Simulation summary

compound; symmetry; theory; remark; result
Ti3Se4Te2; P-6m2; rev-vdW-DF2; -; unit cell volume (Z = 1) 216.1 Å³
Dy₂CoGe₂; C2/m, No. 12; DFT-r2SCAN; -; "unit cell volume (20 atoms) 392.2 Å³; volume per atom 19.61 Å³"
KF; Fm-3m; DFT-PBE; -; "unit cell volume 159.0 Å³; number of atoms in the cell 8"
Mg₄Au₅Al; P4/mmm, No. 123; DFT-PBEsol; -; unit cell volume (10 atoms) 170.0 Å³
damiaoite (PtIn₂); -; HSEsol; -; unit cell volume (12 atoms) 255.0 Å³
FeAlGe; P4/nmm, No. 129; MS-PBEl; -; "unit cell volume 84.59 Å³; number of atoms in the cell 6; volume per atom 14.10 Å³"
Li₂TaNbSe₆; R3, No. 146; SCAN+rVV10; doubtful: the cell isn't fully relaxed; "unit cell volume (hexagonal axes) 656.7 Å³; number of formula units Z 3; volume per atom 21.89 Å³"
NbMo₄; R3̄m, No. 166; DFT-PBEsol; -; "unit cell volume (hexagonal axes) 242.3 Å³; number of formula units Z 3"
GaAl₂Sb₂As; Imm2, No. 44; DFT-r2SCAN; -; unit cell volume (12 atoms) 325.0 Å³
La₂ZnAl; Fm3̄m, No. 225; DFT-r2SCAN; -; unit cell volume (16 atoms) 437.6 Å³
rock salt LiCl; Fm3̄m, No. 225; DFT-HSE06; -; "unit cell volume 133.6 Å³; number of formula units Z 4"
GeTeS; P2₁/c, No. 14; r²SCAN+D4; -; "unit cell volume (Z = 4) 363.8 Å³; volume per atom 30.32 Å³"
Cu3Au-type Mn₃Pt; -; DFT-r2SCAN; -; "unit cell volume (Z = 1) 60.87 Å³; volume per atom 15.22 Å³"
LiLa₃; Pm3̄m, No. 221; AM05; -; "unit cell volume 128.6 Å³; number of atoms in the cell 4"
Ta₂Sb; P4/nmm, No. 129; r²SCAN+rVV10; -; "unit cell volume 126.1 Å³; number of atoms in the cell 6"
Ta₂NbMo₃; P4/mmm, No. 123; r²SCAN-L; -; unit cell volume (Z = 1) 100.9 Å³
Cs₃Rb₃Cl₂Br₄; C2, No. 5; r²SCAN+D3(BJ); -; "unit cell volume 1011 Å³; number of formula units Z 2; volume per atom 42.11 Å³"
GaSeCl; Pnnm, No. 58; DFT-PBE; -; "unit cell volume 366.6 Å³; number of formula units Z 4; volume per atom 30.55 Å³"
NbFeNi₂; P4/mmm, No. 123; DFT-PBEsol; -; "unit cell volume 47.29 Å³; number of atoms in the cell 4; volume per atom 11.82 Å³"
Tm₂SnTe; I4₁/amd, No. 141; DFT-HSE06; -; "unit cell volume 457.4 Å³; number of formula units Z 4"
Hf₂VAl; P4/mmm, No. 123; DFT-PBEsol; -; unit cell volume (Z = 1) 71.23 Å³
Pr₁₂Ni₆Ge; Im3̄, No. 204; DFT-r2SCAN; -; "unit cell volume 1018 Å³; number of atoms in the cell 38"
rhodochrosite (MnCO₃); -; DFT-PBEsol; not the ground state; unit cell volume (hexagonal axes, 30 atoms) 302.7 Å³
Ba₅In₄Te₄S₇; Imm2, No. 44; BLYP; -; "unit cell volume (40 atoms) 1413 Å³; volume per atom 35.33 Å³"